Simulation summary

Sc2SbSe in R3m, rhombohedral
functional: rSCAN
density of states within about 0.2 eV of the Fermi level: 0.665 states/eV per atom
mean Fermi velocity: 2.883 10⁵ m/s

ZrTiCSe in R3m, rhombohedral
functional: LDA
density of states within about 0.2 eV of the Fermi level: 0.172 states/eV per atom
mean Fermi velocity: 3.289 10⁵ m/s

LiSmS2 in R-3m, rhombohedral
functional: PBEsol+U
density of states within about 0.2 eV of the Fermi level: 0.988 states/eV per atom
mean Fermi velocity: 1.370 10⁵ m/s
spin polarisation near the Fermi level: 87.99 %
largest spin moment on one atom: 5.249 μB

Zr3TiMo2N6 (100) in C2/m, monoclinic, 15.5 Å film
functional: r2SCAN
density of states within about 0.2 eV of the Fermi level: 0.656 states/eV per atom

PdNb2S6 in C2/m, monoclinic, +2% uniaxial strain along [010]
functional: rev-vdW-DF2
density of states within about 0.2 eV of the Fermi level: 0.145 states/eV per atom

AgCu2AuSn2 (010) in Cmcm, orthorhombic, 6.3 Å film
functional: r²SCAN+SOC
density of states within about 0.2 eV of the Fermi level: 0.294 states/eV per atom

Pb8Te, (001) thin film, about 10 Å thick
functional: r2SCAN
density of states within about 0.2 eV of the Fermi level: 0.481 states/eV per atom

4H-Ag in P63/mmc, +2.4% uniaxial strain along [11-20]
functional: PBEsol
density of states within about 0.2 eV of the Fermi level: 0.274 states/eV per atom
mean Fermi velocity: 13.44 10⁵ m/s
energy relative to the unstrained cell: 3.041 meV/atom
uniaxial stress, positive in tension: 2.249 GPa